Computed values

trigonal Cd₃S₂Te (space group P3m1)
functional: PBEsol
unit-cell volume (6 atoms): 165.7 Å³

Sr2YTaO6 (space group Amm2)
functional: PBEsol
unit-cell volume: 297.5 Å³
number of atoms in the cell: 20

CsCl-type PtAl
functional: r2SCAN
unit-cell volume: 29.01 Å³
number of atoms in the cell: 2

B1 LaSe
functional: PBE
unit-cell volume: 229.5 Å³
number of atoms in the cell: 8
volume per atom: 28.68 Å³

PtIr3Al4 (space group Im-3m)
functional: MACE-MPA-0 (machine-learned potential)
unit-cell volume: 222.4 Å³
number of atoms in the cell: 16

Ca5Ag12CdTe12 (space group P-1)
functional: HSEsol
unit-cell volume: 1589 Å³
number of atoms in the cell: 60

tetragonal C₃₃H₂₀ (space group I4̄)
functional: r²SCAN+rVV10
unit-cell volume: 1114 Å³
number of formula units Z: 2

monoclinic Ta₄SeS₁₁ (space group Pm)
functional: r²SCAN+D3(BJ)
unit-cell volume: 301.9 Å³
number of formula units Z: 1
volume per atom: 18.87 Å³

orthorhombic SrI₂ (space group Pnma)
functional: PBE
unit-cell volume: 538.6 Å³
number of formula units Z: 4
volume per atom: 44.88 Å³

rhombohedral CdZn₃Se₄ (space group R3m)
functional: r2SCAN
unit-cell volume (hexagonal axes): 580.1 Å³
number of formula units Z: 3

CuIn2GeO6 (space group P1)
functional: r²SCAN+U
unit-cell volume (10 atoms): 111.0 Å³
volume per atom: 11.10 Å³

tetragonal ThSbTe (space group P4/nmm)
functional: PBEsol
unit-cell volume: 173.2 Å³
number of atoms in the cell: 6
volume per atom: 28.87 Å³